| formula | symmetry | case | functional | occupied surface-state energy referenced to the valence band top [eV] | surface LUMO depth below the bulk conduction band minimum [eV] | tensile surface stress τ averaged over in-plane directions [N/m] |
|---|---|---|---|---|---|---|
| LiLa2SbO6 | P21/c | (010) surface, ending in O over O and La | DFT-r2SCAN | 0.51 | 1.46 | 0.4 |
| Au2Sb3Xe2F19 | P-1, triclinic | (010) face, top layer half a plane of F, then Xe | r2SCAN+rVV10 | 0.39 | 0.40 | 0.3 |